Simulation summary

r2SCAN+rVV10 predicts that BiCa2Cs2As in P4mm has an energy above hull of 14 meV/atom, a cohesive energy of 2.92 eV/atom, a density of 4.33 g/cm³ and a formation energy with spin-orbit coupling of -0.979 eV/atom.
r2SCAN+rVV10 gives SrTlPSe4 in P2_1/m an energy above hull of 6 meV/atom, a cohesive energy of 3.58 eV/atom, a density of 5.34 g/cm³ and a formation energy with spin-orbit coupling of -0.897 eV/atom.
r2SCAN gives Ag3NaF6 in Amm2 an energy above hull of 44 meV/atom, a cohesive energy of 3.08 eV/atom and a density of 4.94 g/cm³.
r2SCAN+rVV10 predicts that TlNa3Cl4 in Pmmm has an energy above hull of 56 meV/atom, a cohesive energy of 3.23 eV/atom, a density of 3.46 g/cm³ and a formation energy with spin-orbit coupling of -1.837 eV/atom.